DFT results

C13H14N2O2S in P21 by r2SCAN+rVV10 → distance to the next valence band 0.17 eV
C54 RuAl2, (100) plane strained biaxially by -1% by rev-vdW-DF2 → energy relative to the unstrained cell 3.367 meV/atom, mean in-plane stress, positive in tension -3.938 GPa
Ti4IrAu in P4/mmm by r²SCAN → bulk modulus 165 GPa
tin sesquioxide in R-3 by r2SCAN+rVV10 → highest phonon frequency 659 cm-1, highest longitudinal phonon frequency at gamma 659 cm-1, mean phonon frequency 329 cm-1, Debye temperature of the mean phonon frequency 631 K, widest phonon gap 60 cm-1, zero point energy 61.2 meV/atom
MgSn(BO3)2 in R-3, Mg_Sn + Sn_Mg antisite pair, charge: 0 by r²SCAN → energy to exchange two nearby atoms 1.79 eV
TaMn2Ga5 in I4/mmm by r²SCAN → absorption of a small sphere in water (400 to 700 nm) 11 μm²/μm³, absorption of a small sphere in water (700 to 1350 nm) 4.2 μm²/μm³
zinc silicon nitride in P3m1 by GGA-PBEsol → volume 10.4 Å³ per atom
Cu2Te2O5Cl2 in P-4 by r2SCAN+U → energy above hull 0.0 meV/atom, density 4.72 g/cm³, formation energy with spin-orbit coupling -1.001 eV/atom
Sc3Ru3GaGe2 in P-62m by r²SCAN → interband ε2 (3 eV) 24, interband ε2 (5 eV) 7.7
Sr2UCu2S5 in C2/m, uniaxial [001] strain of +2% by PBEsol+SOC → calculated band gap 0.00 eV
Cs2Al2As2O7 in Imm2, (010) facet, terminated by half a plane of Cs2O over AlO by r²SCAN → mean surface energy 0.79 J/m², filled surface states above valence top 1.17 eV, empty surface states below conduction bottom 0.56 eV, mean tensile surface stress averaged over directions 0.0 N/m
C4H4TlI3N2 in P-1, uniaxial [010] strain of +0.75% by rVV10 → calculated smallest direct gap 1.451 eV
Cr5SnSe8 in Cm by r²SCAN → energy of formation -0.73 eV per atom
Fe5Ni4 in I4/mmm by r²SCAN → states at the Fermi level per eV per atom of its element (Fe 3d) 0.61, states at the Fermi level per eV per atom of its element (Ni 3d) 0.68
Sc4Co3Au in P4/mmm by r²SCAN → site moments (Sc) -0.25 μB
TiZn5 in Immm by r²SCAN → plasma frequency 3.72 eV, rms Fermi velocity 4.14 ×10⁵ m/s, resistivity times mean free path 17.2 ×10⁻¹⁶ Ω m², lowest plasma frequency 3.35 eV, highest plasma frequency 3.98 eV, resistivity times mean free path along best axis 15.0 ×10⁻¹⁶ Ω m²